Simulation summary

| Compound | Space group | Method | Distance to the convex hull [meV/atom] | Cohesive energy per atom [eV atom⁻¹] | Density [g/cc] | Formation energy with SOC [eV atom⁻¹] |
|---|---|---|---|---|---|---|
| AcOHS | P3m1 | r2SCAN | 0.0 | 5.20 | 6.52 | -2.281 |